Ge$_{2}$SiN$_{4}$ [P2$_{1}$/m] | DFT (PBE) | unit cell volume (14 atoms) 167.9 Å³
Ti$_{8}$MgCd$_{3}$ [C2/m] | PET-MAD-S 1.6 (machine-learned potential) | volume of the unit cell (24 atoms) 437.8 Å³ | volume per atom 18.24 Å³
phosphonium bromide [P4/nmm] | r²SCAN+D3(BJ) | unit-cell volume (12 atoms) 152.6 Å³
Ru3Ni [Imm2] | hybrid DFT (HSE06) | volume of the unit cell 100.9 Å³ | number of atoms in the cell 8
Co$_{2}$Pt$_{5}$Ge$_{3}$Si$_{5}$ [R3m] | DFT (r2SCAN) | unit cell volume (hexagonal axes) 722.6 Å³ | number of formula units Z 3 | volume per atom 16.06 Å³
Cs2Pb2I5Br [Amm2] | PET-OMat-S (machine-learned potential) | cell volume 981.8 Å³ | number of formula units Z 2
Ga$_{7}$AlS$_{8}$ [P3m1] | MACE-MPA-0+D3(BJ) (machine-learned potential) | volume of the conventional unit cell 355.4 Å³ | number of formula units Z 1
OsAl2 [I4/mmm] | DFT (r2SCAN) | unit cell volume (Z = 2) 82.80 Å³
RuSeTe [P2$_{1}$/c] | DFT (r2SCAN) | conventional cell volume 248.8 Å³ | number of formula units Z 4
GaBNAs [Pmc2$_{1}$] | hybrid DFT (HSE06) | cell volume (Z = 2) 101.1 Å³ | volume per atom 12.64 Å³
Au$_{6}$InSn [Fm$\bar{3}$m] | MS2 | volume of the unit cell 575.5 Å³ | number of formula units Z 4
LuScS$_{2}$ [Pmmn] | DFT (r2SCAN) | volume of the conventional unit cell (8 atoms) 148.2 Å³ | volume per atom 18.53 Å³
Ba$_{4}$Sb$_{2}$O [I4mm] | DFT (r2SCAN) | volume of the unit cell (14 atoms) 514.0 Å³ | volume per atom 36.71 Å³
Sr$_{3}$Ni [P6$_{3}$22] | hybrid DFT (HSE06) | unit cell volume 332.6 Å³ | number of atoms in the cell 8 | volume per atom 41.58 Å³
Sc$_{2}$FePd [P4/mmm] | DFT (PBEsol) | unit cell volume 63.19 Å³ | number of atoms in the cell 4
Ta$_{3}$W$_{5}$ [R32] | MACE-MPA-0 (machine-learned potential) | cell volume (hexagonal axes) 406.1 Å³ | number of atoms in the cell 24 | volume per atom 16.92 Å³
Ta$_{2}$WMo [Fm$\bar{3}$m] | hybrid DFT (HSE06) | unit cell volume 266.2 Å³ | number of formula units Z 4
Zr$_{3}$TiO$_{8}$ [I$\bar{4}$2m] | PET-OMAD-S+D3(BJ) (machine-learned potential) | volume of the unit cell 256.4 Å³ | number of formula units Z 2 | volume per atom 10.68 Å³
LiFe2CuAs2 [P4/nmm] | DFT (r2SCAN) | volume of the unit cell (Z = 2) 171.5 Å³
MnFe$_{2}$Ni [R$\bar{3}$m] | PET-OMat-S (machine-learned potential) | cell volume (hexagonal axes) 130.8 Å³ | number of atoms in the cell 12 | volume per atom 10.90 Å³
MnFeCo3Ni3 [P4mm] | SevenNet-l3i5 (machine-learned potential) | conventional cell volume 87.47 Å³ | number of atoms in the cell 8
2H-niobium diselenide | optB86b-vdW | volume of the unit cell (6 atoms) 132.7 Å³ | volume per atom 22.12 Å³
W$_{3}$NbAl$_{2}$N$_{2}$ [P3m1] | DFT (r2SCAN) | volume of the conventional unit cell (8 atoms) 104.5 Å³ | volume per atom 13.06 Å³
silver orthosilicate [P4$_{2}$/n] | HSEsol | unit cell volume (18 atoms) 259.0 Å³